{"compound": "(011̄1) trigonal Sc₂O surface", "space_group": "P3̄m1", "method": "r2SCAN+rVV10", "γ_surf [J m⁻²]": 1.28}
{"compound": "(112̄0) trigonal SrYZn₂Ga₂ surface", "space_group": "P3̄m1", "system": "6.7 Å film", "method": "r2SCAN+SOC", "remark": "doubtful: it includes the strain energy of another functional's geometry", "γ_surf [J m⁻²]": 1.25}
{"compound": "MgPtIn4", "space_group": "I4/mcm", "system": "(100) surface, 6.9 Å film", "method": "vdW-DF2", "remark": "doubtful", "density of electronic states g(E) within roughly 0.2 eV on either side of the Fermi level [states/eV per atom]": 0.453}
{"compound": "(011) orthorhombic Cu₁₂Sb₃AsS₁₆ surface", "space_group": "Amm2", "system": "terminated by 6 S, with 2 S beneath", "method": "DFT (r2SCAN)", "E_vac − EF [eV]": 6.00}
{"compound": "(100) olivine Mn₂GeS₄ surface", "system": "Mn-terminated, with 2 S beneath, from the bulk band edges", "method": "DFT (r2SCAN)", "surface ionization potential [eV]": 5.93}
{"compound": "orthorhombic GeSiC", "space_group": "Ima2", "method": "DFT (r2SCAN)", "a-axis lattice constant [Å]": 2.578, "b-axis lattice constant [Å]": 5.340, "unit-cell parameter c [Å]": 11.91, "D_calc [g/cm³]": 4.568, "mean nearest-neighbour (NN) spacing [Å]": 1.871}
{"compound": "D019 Ti₃Sn", "space_group": "P6₃/mmc", "system": "+1.5% uniaxial strain along [0001], other dimensions held", "method": "DFT (PBEsol)", "remark": "doubtful: the average over energy may be far from the value at the Fermi level itself, and can even change the other way", "density of electronic states g(E) within roughly 0.2 eV on either side of the Fermi level [states/eV per atom]": 1.099}
{"compound": "(101̄1) rhombohedral Sr₂NBr surface", "space_group": "R3̄m", "system": "terminated by a half-occupied layer of Br, with Sr beneath", "method": "DFT (r2SCAN)", "displacement of surface bromine atoms away from the middle of the slab [Å]": 0.26}
{"compound": "Pnma GeSe (001) covered by P1̄ HfZrO₄ (001) [baddeleyite (001)]", "method": "r2SCAN+rVV10", "W_sep [J m⁻²]": 0.48, "shortest distance across the interface [Å]": 1.98, "interface dipole potential step ΔV [eV]": -0.01}
{"compound": "K2MnSb2Se6", "space_group": "C2/m", "method": "r2SCAN+rVV10", "shortest Mn–Se distance [Å]": 2.51, "shortest Sb–Se distance [Å]": 2.79, "shortest K–Se distance [Å]": 3.27}
{"compound": "monoclinic C₁₃H₁₇BrO₃", "space_group": "P2₁", "method": "r2SCAN+rVV10", "energy above hull (E_hull) [meV atom⁻¹]": 189, "atomisation energy per atom [eV/atom]": 4.63, "D_calc [g/cm³]": 1.59}
{"compound": "P4/mbm KAlF₄ (001) covered by Cmcm TaB (010)", "method": "r2SCAN+rVV10", "shortest distance across the interface [Å]": 3.19, "interface dipole potential step ΔV [eV]": 0.55}
{"compound": "rhombohedral RbAgF₂", "space_group": "R3̄m", "method": "DFT-LDA", "wavenumber of the lowest-lying optical phonon at the Brillouin zone centre (negative if imaginary) [1/cm]": 82.28}
{"compound": "Cd4Te3S", "space_group": "Pmm2", "system": "interstitial H", "method": "r2SCAN+rVV10 with HSE06 band edges", "ε(+/−) − Ev [eV]": 1.11, "Ec − ε(+/−) [eV]": 0.24}
{"compound": "monoclinic LaRuF₇", "space_group": "P2₁", "method": "r2SCAN+rVV10", "maximum local moment m_max [μ_B]": 1.15, "saturation magnetic polarisation Js [T]": 0.00, "lowest energy among non-FM spin configurations, referenced to FM [meV per magnetic atom]": -2}
{"compound": "cubic CaTe₂", "space_group": "Pa3̄", "system": "fluorine substitutional on tellurium (F_Te), in the growth that favours it most", "method": "r2SCAN+rVV10 with HSE06 band edges", "formation energy for EF in the middle of the band gap [eV]": 0.91}
{"compound": "orthorhombic Sr₂LaF₈", "space_group": "Immm", "method": "DFT (r2SCAN)", "linear pressure coefficient of Eg [meV/GPa]": -22.1, "calculated V(dE_g/dV) [eV]": 1.63, "calculated derivative of the smallest direct gap with respect to ln V [eV]": 1.73, "logarithmic derivative of the magnetic moment with respect to volume": 0.04, "bulk modulus [GPa]": 73.7}
{"compound": "orthorhombic Nb₆WMo", "space_group": "Amm2", "method": "DFT (r2SCAN)", "calculated energy gap [eV]": 0.00}
{"compound": "tetragonal Fe₄CoPdNi₂", "space_group": "I4mm", "method": "PBEsol+DMFT", "max. long-lived d moment (PM state) [μ_B]": 2.202, "instantaneous d-shell moment (maximum over sites) [μ_B]": 2.571}
{"compound": "trigonal Li₂BaO₂", "space_group": "P3̄m1", "method": "hybrid DFT (HSE06)", "enthalpy of formation [eV/atom]": -2.07}
{"compound": "triclinic C₁₂H₃₄Gd₂N₂O₂₆P₄", "space_group": "P1̄", "method": "hybrid DFT (HSE06)", "calculated lowest direct bandgap [eV]": 5.57}
{"compound": "orthorhombic La₂W₂N₅H", "space_group": "Amm2", "method": "DFT (r2SCAN)", "shortest W–N distance [Å]": 1.90, "shortest W–H distance [Å]": 2.02, "shortest La–H distance [Å]": 2.59, "shortest La–N distance [Å]": 2.66}
{"compound": "tetragonal TiNi₉Ge₂", "space_group": "P4/mmm", "method": "DFT (r2SCAN)", "3d-projected electron count per Ti site in the occupied bands": 2.9, "occupied Ti 3d band center relative to the Fermi level [eV]": -2.77, "3d-projected electron count per Ni site in the occupied bands": 8.9, "occupied Ni 3d band center relative to the Fermi level [eV]": -2.02, "4s-projected electron count per Ge site in the occupied bands": 1.5, "occupied Ge 4s band center relative to the Fermi level [eV]": -9.85}
{"compound": "orthorhombic Ba₂Sr₂Y₂Cu₆O₁₃", "space_group": "Fmm2", "method": "DFT (r2SCAN)", "rms displacement of O along the a axis at 298 K [Å]": 0.100, "rms vibrational amplitude of O in the b direction at 298 K [Å]": 0.093, "rms thermal displacement of O atoms parallel to c at 298 K [Å]": 0.104}